At the r2SCAN level, tetragonal Ra$_3$SiO$_5$ (space group I4/mcm) shows a net moment of 0.00 μB/formula unit.

According to r2SCAN, orthorhombic Os$_2$Re (space group Cmcm) has a net moment m per formula unit of 0.00 Bohr magnetons.

According to r2SCAN, CaZn5 (space group P6/mmm) has a total magnetic moment of 0.00 μB per formula unit.

At the PBE level, hexagonal CuBaSi (space group P6$_3$/mmc) shows a magnetic moment per formula unit of 0.00 μB.

According to rev-vdW-DF2, Ti2CuH2 (space group I4/mmm) has a magnetic moment of 0.00 μB per formula unit.

According to PBEsol, cubic Al$_4$Co$_8$Nb$_3$Ta (space group Pm$\bar{3}$m) (remark: another spin order may be lower) has a magnetic moment of 7.97 μB per formula unit.

According to r2SCAN, trigonal Be$_2$Co$_3$Si (space group P$\bar{3}$m1) has a net magnetic moment of 0.00 μB per formula unit.

According to r²SCAN+U, GdNiO2 (space group C2/m) has a net magnetic moment of 0.00 μB per formula unit.

According to r2SCAN, Cd4Te3Se (space group I-42m) has a magnetic moment of 0.00 μB/formula unit.

According to r2SCAN, trigonal BeAu$_{14}$Ni$_{43}$Si (space group P3) (remark: the magnetic order is undecided) has a net magnetic moment of 29.01 μB per formula unit.

According to r²SCAN+D4, trigonal Bi$_6$PoTe$_2$ (space group P$\bar{3}$m1) has a total spin moment of 0.00 μB/formula unit.

At the r2SCAN level, Er2O2Se (space group P-3m1) (remark: 4f moments left out) shows a net moment per formula unit of 0.00 μB.

At the rev-vdW-DF2 level, rhombohedral InGeTe (space group R$\bar{3}$m) shows a magnetic moment of 0.00 μB per formula unit.

According to WC, tetragonal CoOF (space group P4$_1$2$_1$2) (remark: not the ground state) has a net moment of 2.03 μB/formula unit.

According to r2SCAN, monoclinic Ti$_3$Mn$_2$O$_8$ (space group C2/m) (remark: not the ground state) has a net moment m per formula unit of 10.00 Bohr magnetons.

At the r2SCAN level, tetragonal Sn$_2$Au$_2$Cs (space group I4/mmm) shows a total spin moment of 0.00 μB per formula unit.

At the r²SCAN+U level, tetragonal MnMgO$_2$ (space group P4/mmm) shows a total spin moment per formula unit of 0.00 μB.

At the HSE06 level, tetragonal BeZn$_4$S$_5$ (space group I$\bar{4}$m2) shows a magnetic moment of 0.00 μB/formula unit.

At the PBEsol level, trigonal In$_2$Sb (space group P$\bar{3}$m1) shows a total magnetic moment of 0.00 μB per formula unit.

According to r2SCAN, orthorhombic CaB$_2$C$_4$ (space group Amm2) has a total magnetic moment of 0.00 μB/formula unit.

At the r2SCAN level, BaMnSbSe4 (space group Pccm) shows a net moment of 0.00 μB/formula unit.

According to r2SCAN, MnGaAl2 (space group I4/mmm) (remark: other calculations of this phase find no net moment) has a total spin moment of 2.39 μB per formula unit.

At the r2SCAN level, Zn3N2 (space group R-3m) shows a magnetic moment per formula unit of 0.00 μB.

At the r²SCAN+rVV10 level, Ga2MoSe6 (space group P1) shows a total magnetic moment per formula unit of 0.00 μB.

At the r²SCAN+rVV10 level, Mg2Sc2Te5 (space group Cm) shows a total magnetic moment of 0.00 μB per formula unit.

At the r2SCAN level, Ba7Ge3N2 (space group Cmmm) shows a magnetic moment of 0.00 μB per formula unit.

At the r2SCAN level, monoclinic VAlO$_4$ (space group C2/m) shows a total magnetic moment per formula unit of 0.00 μB.

At the PBE0 level, hexagonal InSc$_3$ (space group P6$_3$/mmc) shows a magnetic moment of 1.51 μB/formula unit.

According to r²SCAN+U, monoclinic ReCeBa$_2$O$_6$ (space group C2/m) has a magnetic moment per formula unit of 0.00 μB.

According to r2SCAN, tetragonal Cu$_2$LiS$_2$ (space group I4/mmm) has a magnetic moment of 0.00 μB per formula unit.

According to r2SCAN, cubic CoMnTe (space group F$\bar{4}$3m) has a total magnetic moment of 4.00 μB/formula unit.

According to r2SCAN, tetragonal Pd$_2$ThLaAs$_2$O$_2$ (space group P4mm) has a magnetic moment per formula unit of 0.00 μB.